Calculated properties

Formula, Space group, Functional, "Isotope-pure κph at room temperature, averaged over directions (BTE, r2SCAN) [W/(m K)]", Fractional four-phonon contribution to the inverse lifetime of heat-carrying phonons at room temperature from Boltzmann transport theory at the r2SCAN level [%]
CoSc7Cl12, R-3, r2SCAN meta-GGA, 1.68, 6